Calculated properties

r2SCAN+rVV10 with HSE06 band edges predicts that a Te vacancy (V_Te) in diindium pentatelluride(I) (Wyckoff position 4a (0.49, 0.27, 0.74)) (remark: further charges may be stable) has a unpaired electrons (charge 0) of 0.00 and a unpaired electrons (charge -1) of 1.